DFT results

compound & space group & method & Im(ñ) of the film at 365 nm & refractive index n of the film at 365 nm \\
\hline
Hf2SiSe2 & R-3m, rhombohedral & r2SCAN+rVV10, with independent particles & 1.45 & 2.81 \\
hexagonal divanadium nitride & - & r2SCAN, with independent particles & 3.15 & 2.39 \\